DFT results

In4Al3As2Sb5 [R3m] (+3% uniaxial strain along [0001]) was studied in MACE-MPA-0 (machine-learned potential), where its lowest optical phonon frequency at Γ (imaginary shown as negative) equals 21.45 1/cm.

ordered In0.2Al0.8Sb [Cm] was studied in HSE06, where its lowest optical phonon frequency at Γ (imaginary shown as negative) equals 47.59 1/cm.

In2Al4P3Sb3 [P3m1] was studied in PBEsol, where its lowest optical phonon frequency at Γ (imaginary shown as negative) equals 32.30 1/cm.

MoSi2-type Cr2Al (+1.6% biaxial strain in the (110) plane, other dimensions held) was studied in HSE06, where its lowest optical phonon frequency at Γ (imaginary shown as negative) equals 234.5 1/cm.

InN was studied in PBEsol, where its lowest optical phonon frequency at Γ (imaginary shown as negative) equals 83.57 1/cm.

Within PET-OMat-S+D3(BJ) (machine-learned potential), Ga2AlTe3 [C2/m] (+2.4% uniaxial strain along [010]) is found to have a lowest optical phonon frequency at Γ (imaginary shown as negative) of 37.45 1/cm.

Sr2HgO3 [R-3m] was studied in PBEsol, where its lowest optical phonon frequency at Γ (imaginary shown as negative) equals 73.84 1/cm.

Ga3AlP3N [R3m] was studied in PBEsol, where its lowest optical phonon frequency at Γ (imaginary shown as negative) equals 65.94 1/cm.

Within r2SCAN, WMnFeAl [F-43m] (+2% biaxial strain in the (001) plane, other dimensions held) is found to have a lowest optical phonon frequency at Γ (imaginary shown as negative) of 170.5 1/cm.

Within PBEsol, Pb4CdSe2Te3 [R3m] is found to have a lowest optical phonon frequency at Γ (imaginary shown as negative) of 33.23 1/cm.

hexagonal-diamond Ge [P63/mmc] (+2.4% biaxial strain in the (11-20) plane, other dimensions held) was studied in vdW-DF3-opt2, where its lowest optical phonon frequency at Γ (imaginary shown as negative) equals 43.46 1/cm.

Within PBEsol, cristobalite-type GeO2 [P41212] is found to have a lowest optical phonon frequency at Γ (imaginary shown as negative) of 69.55 1/cm.

SrPbCu2O2S2 [P3m1] was studied in r2SCAN+rVV10, where its lowest optical phonon frequency at Γ (imaginary shown as negative) equals 42.70 1/cm.

Ga5AlP4Sb2 [Pmm2] (-1.5% biaxial strain in the (001) plane) was studied in PBEsol, where its lowest optical phonon frequency at Γ (imaginary shown as negative) equals 45.85 1/cm.

Within PBEsol, foordite (SnNb2O6) is found to have a lowest optical phonon frequency at Γ (imaginary shown as negative) of 62.43 1/cm, a mean clamped-ion dielectric constant of 6.983 and a static refractive index n(0) averaged over directions of 2.643.

W2VSi2Ge [Cmmm] was studied in MACE-MPA-0 (machine-learned potential), where its lowest optical phonon frequency at Γ (imaginary shown as negative) equals -167.0 1/cm.

Within SevenNet-0 (machine-learned potential), Ni3Al2Bi [P-6m2] is found to have a lowest optical phonon frequency at Γ (imaginary shown as negative) of 83.37 1/cm.

ZnBi2SnO6 [R3] was studied in r2SCAN, where its lowest optical phonon frequency at Γ (imaginary shown as negative) equals 79.55 1/cm, its mean clamped-ion dielectric constant equals 5.367, its static refractive index n(0) averaged over directions equals 2.317 and its double refraction (ne − no) equals -0.073.

Within PET-OMat-S (machine-learned potential), Pt2Co3Si4 [P3m1] is found to have a lowest optical phonon frequency at Γ (imaginary shown as negative) of 57.79 1/cm.

In4Ga2P3As3 [P3m1] (at 2 GPa) was studied in r2SCAN, where its lowest optical phonon frequency at Γ (imaginary shown as negative) equals 31.63 1/cm.

GaAs [P42/mnm] (+2.4% biaxial strain in the (001) plane) was studied in Tersoff (force field), where its lowest optical phonon frequency at Γ (imaginary shown as negative) equals 33.12 1/cm.

TaMoNiAl [F-43m] was studied in SevenNet-0 (machine-learned potential), where its lowest optical phonon frequency at Γ (imaginary shown as negative) equals 90.70 1/cm.

ZrTi2Ni3Si3 [P3m1] (+3% biaxial strain in the (0001) plane) was studied in PBEsol, where its lowest optical phonon frequency at Γ (imaginary shown as negative) equals 113.1 1/cm.

AgCu2SbTe4 [I-42m] (-1.5% biaxial strain in the (110) plane) was studied in PBEsol, where its lowest optical phonon frequency at Γ (imaginary shown as negative) equals 34.98 1/cm.